r2SCAN shifted to the HSE06 gap run on SrTlF3 (#161) finished: ordinary index no at 589 nm (E ⊥ c) = 1.68, refractive index along the c axis at 589 nm = 1.69
r2SCAN shifted to the HSE06 gap run on Ca2Rb2O3 (#14) finished: RI (long-wavelength limit) = 1.72, electronic dielectric constant = 2.95, 589 nm refractive index = 1.75, long-wavelength refractive-index anisotropy = 0.019, optical anisotropy Δn (589 nm) = 0.020, Abbe number = 30
DFT-r2SCAN run on Al3PtNb12 (#47) finished: number of electrons in occupied 4d states per Nb atom = 4.3, DOS-weighted average of E − EF over occupied Nb 4d states = -1.96 eV, number of electrons in occupied 5d states per Pt atom = 8.7, DOS-weighted average of E − EF over occupied Pt 5d states = -4.52 eV, number of electrons in occupied 3p states per Al atom = 2.2, DOS-weighted average of E − EF over occupied Al 3p states = -2.55 eV
r2SCAN+rVV10 run on (SiO2)0.78(P2O5)0.122(B2O3)0.055(Al2O3)0.043 glass (remark: a learned potential made the glass) finished: average BEC of Al = 2.72 e, average BEC of B = 2.27 e, average BEC of O = -1.57 e, average BEC of P = 3.42 e, average BEC of Si = 3.27 e
r2SCAN+rVV10 run on niobium trisulphide-I (#2), at 300 K finished: cutoff frequency for 50% of the phonon heat transport = 67 1/cm, cutoff frequency for 90% of the phonon heat transport = 139 1/cm
DFT-r2SCAN run on Ca6Si2Bi (Immm) finished: ε″ (interband, 0.5 eV) = 11, ε″ (interband, 0.75 eV) = 4.7, ε″ (interband, 1 eV) = 10, ε″ (interband, 1.25 eV) = 12, ε″ (interband, 1.5 eV) = 15, ε″ (interband, 2 eV) = 12
G0W0 with spin-orbit coupling run on Ti4Al3Cs4BO16 (#121) finished: computed Eg = 6.83 eV
DFT-PBEsol run on NiHfGe (#186) finished: volume = 15.2 A^3/atom
r2SCAN shifted to the HSE06 gap run on HgLi2GeO4 (#121) finished: ordinary index no at 589 nm (E ⊥ c) = 2.02, refractive index along the c axis at 589 nm = 1.97
DFT-r2SCAN run on AlW4Nb5 (#123) finished: incompressibility = 218 GPa
r2SCAN+U run on PaCo2K3O6 (#12) finished: saturation magnetisation μ_0M_s = 0.41 T
DFT-r2SCAN run on SnZnCuHf (#47) finished: number of electrons in occupied 5s states per Sn atom = 1.4, DOS-weighted average of E − EF over occupied Sn 5s states = -8.30 eV, number of electrons in occupied 5p states per Sn atom = 3.2, DOS-weighted average of E − EF over occupied Sn 5p states = -3.74 eV